{"compound": "BaNb10SiO19", "space_group": "P63", "method": "r²SCAN", "m_e* [m0]": 11.00}
{"compound": "NiPt₆Cu₂", "space_group": "Fmmm", "method": "r²SCAN", "formation enthalpy [eV atom⁻¹]": -0.11}
{"compound": "Li₃MnV(PO₄)₂F₂", "space_group": "P1̄", "method": "r2SCAN+U", "mean atoms-in-molecules (AIM) basin volume for Li [Å3]": 3.0, "mean atoms-in-molecules (AIM) basin volume for Mn [Å3]": 9.5, "mean atoms-in-molecules (AIM) basin volume for V [Å3]": 8.1, "mean atoms-in-molecules (AIM) basin volume for P [Å3]": 2.8, "mean atoms-in-molecules (AIM) basin volume for O [Å3]": 15.3, "mean atoms-in-molecules (AIM) basin volume for F [Å3]": 12.9}
{"compound": "Mn₄ZnGeN₂", "space_group": "P6̄m2", "method": "r²SCAN", "formation enthalpy [eV atom⁻¹]": -0.35}
{"compound": "Pt2Ni6Ge3Si5", "space_group": "Pm", "system": "neutral B interstitial, 32-atom cell, from the pure elements", "method": "HSE", "remark": "doubtful: it includes the strain energy of another functional's geometry", "E_f [eV]": 1.99}
{"compound": "CuGa₂AsS₂", "space_group": "I4̄m2", "system": "As-on-S antisite defect", "method": "r2SCAN with HSE06 band edges", "number of unpaired electrons (q = 0)": 1, "number of unpaired electrons (q = -1)": 0.00}
{"compound": "KThPt₂Sb₂", "space_group": "P3̄m1", "method": "r2SCAN+rVV10", "EFG tensor eigenvalue V_zz for Sb [×10²¹ V/m²]": -15.3, "EFG asymmetry parameter η at the Sb site": 0.00, "size of the Sb NMR quadrupolar coupling C_Q [MHz]": 201, "highest ν_NQR(Sb) [MHz]": 60.2}
{"compound": "MnTi₄S₈", "space_group": "P3̄m1", "method": "r2SCAN+rVV10", "volume per atom [A^3/atom]": 18.3}